First-principles data

r2SCAN+rVV10 predicts that a neutral interstitial Ar atom in orthorhombic FeZnSnO4 (Imma, orthorhombic) (supercell size: 28 atoms) has a DOS within ~0.4 eV of EF of 0.129 states/eV per atom, a spin polarisation in the vicinity of the Fermi level of -89.83 %, a net magnetic moment of the simulation cell (spin only) of 16.16 μB and a largest atomic spin magnetic moment of 3.563 μB.